DFT results

Within r2SCAN, SrZrGe$_2$O$_7$ in C2 is found to have a vibrational frequency with the highest IR intensity of 720 cm-1, an integrated IR intensity (strongest peak) of 1714 km/mol, a sum of infrared (IR) band intensities of 9432 km/mol and a highest polar longitudinal optical phonon frequency of 884 cm-1.